{"formula": "Cu2GeS2Se2Zn", "sg": "Pmn21, #31", "xc": "DFT-r2SCAN", "conventional cell volume (16 atoms) [Å³]": 321.4, "volume per atom [Å³]": 20.09}
{"formula": "Ag2SeTe2Zr", "sg": "Cmc21, #36", "xc": "DFT-PBEsol", "conventional cell volume [Å³]": 592.4, "number of atoms in the cell": 24}
{"formula": "monoclinic cobalt monogermanide", "xc": "DFT-PBEsol", "conventional cell volume (Z = 8) [Å³]": 205.2}
{"formula": "CsAuCl3", "sg": "P4/mbm", "xc": "rev-vdW-DF2", "conventional cell volume (10 atoms) [Å³]": 293.3}
{"formula": "NbMoN2", "sg": "P63/mmc", "xc": "DFT-PBE", "conventional cell volume (8 atoms) [Å³]": 84.07, "volume per atom [Å³]": 10.51}
{"formula": "MgCu2Si", "sg": "P63/mmc", "xc": "DFT-r2SCAN", "conventional cell volume (Z = 2) [Å³]": 113.4, "volume per atom [Å³]": 14.18}
{"formula": "AgMoRu2", "sg": "P4/mmm, #123", "xc": "DFT-r2SCAN", "conventional cell volume [Å³]": 60.27, "number of formula units Z": 1}
{"formula": "Ba2F8Nb", "sg": "Pnma, #62", "xc": "DFT-r2SCAN", "conventional cell volume (44 atoms) [Å³]": 640.2}
{"formula": "zinc-blende ZnS", "sg": "F-43m, #216", "xc": "DFT-PBEsol", "conventional cell volume [Å³]": 154.1, "number of atoms in the cell": 8}
{"formula": "Ca2Rh3As4", "sg": "Fmmm", "xc": "DFT-r2SCAN", "conventional cell volume [Å³]": 697.0, "number of atoms in the cell": 36}
{"formula": "Pb2S6SeZn5", "sg": "R3m, #160", "xc": "SevenNet-l3i5 (machine-learned potential)", "conventional cell volume (hexagonal axes) [Å³]": 1010, "number of atoms in the cell": 42, "volume per atom [Å³]": 24.06}
{"formula": "ilmenite CdSnO3", "sg": "R-3", "xc": "CAM-B3LYP", "conventional cell volume (hexagonal axes, 30 atoms) [Å³]": 391.6}
{"formula": "CeCuAl", "sg": "P-62m", "xc": "DFT-PBEsol", "conventional cell volume [Å³]": 170.6, "number of atoms in the cell": 9}
{"formula": "As2Ga4PSb", "sg": "I-4, #82", "xc": "DFT-PBEsol", "conventional cell volume (16 atoms) [Å³]": 373.2}
{"formula": "Al2BN3", "sg": "P3m1, #156", "xc": "DFT-PBEsol", "conventional cell volume (6 atoms) [Å³]": 53.89, "volume per atom [Å³]": 8.982}
{"formula": "AgAsCa2", "sg": "Fm-3m, #225", "xc": "DFT-PBEsol", "conventional cell volume [Å³]": 370.5, "number of atoms in the cell": 16}